Simulation summary

| crystal | functional | n-type Schottky barrier [eV] |
|---|---|---|
| film of Cu (001) on paratellurite-type TeO₂ (101) | r²SCAN+rVV10 with HSE06 band edges | 1.57 |